Calculated properties

Ho3GaO6 in Cmc21 | r2SCAN | elastic constant (C44) 63.9 GPa | elastic constant (C55) 56.1 GPa | elastic constant (C66) 54.4 GPa
Rh3Se4 in P-1 | r2SCAN | elastic constant (C24) 24.0 GPa | elastic constant (C25) 4.2 GPa | elastic constant (C26) 5.0 GPa | elastic constant (C34) 2.0 GPa | elastic constant (C35) -21.7 GPa | elastic constant (C36) 5.2 GPa